Q: What does r2SCAN meta-GGA give for V3Ru3Si2 (R3m)?
A: The maximum ρλ over the transport axes is 32.2 ×10⁻¹⁶ Ω m² and the transport spin polarisation is -47 %.

Task: estimate the r2SCAN meta-GGA result for BaYCuS3 (Cmcm) (at 600 K).
Answer: median mean free path Λ of thermal energy carriers 6.4 nm, median group speed of heat-conducting phonon modes 2.3 km s⁻¹ and κ-weighted median phonon relaxation time 3.6 ps

Q: What does OFR2 give for dimolybdenum carbide (#164)?
A: The cell volume per atom is 12.4 Å³ per atom.

Task: estimate the r2SCAN meta-GGA result for Li2CuHgCl6 (P1).
Answer: formation energy relative to the convex hull 41 meV atom⁻¹, cohesive energy per atom 2.78 eV/atom, theoretical density 3.71 g/cm³ and ΔH$_{f}$ (incl. SOC) -1.251 eV/atom

Q: What does r2SCAN meta-GGA give for CoNiCuS4 (No. 74)?
A: The DOS at E$_{F}$ is 0.31 per eV per atom.

Q: What does AM05 give for CV2 (P-3m1) (+3% uniaxial strain along [0001])?
A: The lowest optical-branch frequency at the BZ center (negative for an imaginary mode) is 223.2 cm-1.

Task: estimate the r2SCAN+rVV10 result for Bi$_{2}$OS$_{2}$ (#12).
Answer: averaged Bi self-IFC 156 N/m, averaged O self-IFC 173 N/m and averaged S self-IFC 91 N/m

Q: What does HSE06 hybrid DFT give for migration of the Sc$_\text{Zr}$–V$_\text{Zr}$ pair in monoclinic zirconium oxide (q = -5) (remark: The guest and the vacancy have formal charges of one sign, so they may repel, and be kept together only by the definition; this method missed its lab check)?
A: The energy barrier to migration along [0 0 1] is 2.40 eV.

Q: What does r2SCAN+rVV10 shifted to the HSE06 gap give for K$_{2}$U$_{2}$PuSe$_{6}$ (#12)?
A: The long-wavelength refractive index is 3.27, the electronic dielectric constant is 10.7, the 589 nm refractive index is 2.29, the long-wavelength birefringence is 2.052, the Δn(589 nm) is 0.399 and the direct absorption onset at α = 1 μm⁻¹ is 0.61 eV.

Q: What does r2SCAN meta-GGA give for K$_{3}$PdIn$_{2}$O$_{6}$ (#12)?
A: The m$_{e}$* is 16.00 m_0.

Q: What does r2SCAN+rVV10 give for K2HgIn2I6 (P-1)?
A: The formation energy from the elements is -0.91 eV/atom.

Task: estimate the r2SCAN+U+rVV10 result for MnGa$_{2}$Cl$_{8}$ (#12).
Answer: formation energy relative to the convex hull 8 meV atom⁻¹ and theoretical density 2.78 g/cm³

Task: estimate the r2SCAN meta-GGA result for W$_{2}$Mn$_{21}$C$_{6}$ (#225).
Answer: formation energy from the elements 0.03 eV/atom

Q: What does r2SCAN+U give for Co$_{2}$(SeO$_{3}$)F$_{2}$ (#62)?
A: The energy separation to the next valence band of the same spin is 0.00 eV.

Q: What does r2SCAN+rVV10 give for CsDyGeI$_{6}$ (#149)?
A: The G is 3.8 GPa, the tensile modulus is 10.3 GPa, the Poisson's ratio (μ) is 0.34, the theoretical density is 4.31 g/cm³, the bulk modulus is 8.6 GPa and the Ranganathan–Ostoja-Starzewski anisotropy index is 4.5.

Q: What does r2SCAN+rVV10 give for Sr$_{3}$CaY$_{3}$Se$_{8}$ (#166)?
A: The Bader partial charge averaged over Sr sites is 1.47 e, the Bader partial charge averaged over Ca sites is 1.47 e, the Bader partial charge averaged over Y sites is 1.91 e and the Bader partial charge averaged over Se sites is -1.45 e.

Task: estimate the r2SCAN+rVV10 result for Rh5CuIn6 (P-3m1).
Answer: net spin moment 0.00 Bohr magnetons per atom

Task: estimate the r2SCAN meta-GGA result for Sc$_{3}$Mg$_{2}$Pd$_{2}$ (#12).
Answer: Sc–Pd nearest-neighbor distance 2.69 Å and Mg–Pd nearest-neighbor distance 2.80 Å

Task: estimate the r2SCAN + SOC result for Ge$_{4}$TeSe$_{3}$ (#31) (remark: The undoped crystal's own electrons and holes change the coefficient by 10 μV/K or more up to 10¹⁸ per cm³ at 600 K and up to 10¹⁹ at 900 K, and the second set's often at heavier doping and lower temperature too. Those values hang on the gap, and on giving electrons and holes the same relaxation time. r2SCAN usually makes a gap too narrow. HSE06 gives these bands a gap of 0.81 eV).
Answer: intrinsic a-axis conductivity per unit relaxation time (σ$_{a}$/τ) at T = 300 K 2.5e-05 ×10¹⁸ per Ω m s, intrinsic a-axis conductivity per unit relaxation time (σ$_{a}$/τ) at T = 600 K 0.039 ×10¹⁸ per Ω m s, intrinsic a-axis conductivity per unit relaxation time (σ$_{a}$/τ) at T = 900 K 0.61 ×10¹⁸ per Ω m s, σ$_{bb}$/τ at zero doping and T = 300 K 1.7e-05 ×10¹⁸ per Ω m s, σ$_{bb}$/τ at zero doping and T = 600 K 0.023 ×10¹⁸ per Ω m s and σ$_{bb}$/τ at zero doping and T = 900 K 0.34 ×10¹⁸ per Ω m s

Task: estimate the r2SCAN meta-GGA result for Y$_{4}$Ru$_{3}$Rh (#47).
Answer: Y 4d partial density of states at the Fermi level per eV per Y atom 0.37, Ru 4d partial density of states at the Fermi level per eV per Ru atom 0.55 and Rh 4d partial density of states at the Fermi level per eV per Rh atom 0.34

Q: What does r2SCAN meta-GGA give for Ca3RhC4 (C2/m)?
A: The formation energy from the elements is -0.29 eV/atom.

Q: What does r2SCAN meta-GGA give for Mn$_{2}$Ni$_{3}$Al (#164)?
A: The principal component of the electric field gradient at the aluminum site is 0.10 ×10²¹ V/m², the EFG asymmetry parameter η at the Al site is 0.00, the magnitude of the Al quadrupole coupling constant is 0.370 MHz and the highest NQR transition frequency for Al is 0.111 MHz.

Q: What does HSE06 hybrid DFT give for wurtzite beryllium sulphide (temperature: 300)?
A: The lattice contribution to the thermal conductivity at 300 K, maximum over all directions (Boltzmann transport, HSE06) is 136.39 W/(m K), the average isotopically pure lattice thermal conductivity at 300 K (BTE, HSE06) is 144.01 W/(m K), the relative weight of the four-phonon channel in the scattering of phonons that carry heat, from HSE06-based Boltzmann transport at 300 K is 4.8 %, the Λ at κ$_{cum}$/κ$_{L}$ = 0.5 (HSE06 phonon BTE, 300 K) is 189.5 nm, the lattice thermal conductivity along the a axis at 300 K from the Boltzmann transport equation with HSE06 is 136.39 W/(m K) and the lattice thermal conductivity along the b axis at 300 K from the Boltzmann transport equation with HSE06 is 136.39 W/(m K).

Task: estimate the r2SCAN+rVV10 result for C$_{30}$H$_{32}$N$_{6}$NiO$_{4}$P$_{2}$S$_{4}$ (#2).
Answer: elastic stiffness C44 7.7 GPa, elastic stiffness C55 5.5 GPa, elastic stiffness C66 1.4 GPa, elastic stiffness C14 -2.5 GPa, elastic stiffness C15 3.1 GPa and elastic stiffness C16 -0.1 GPa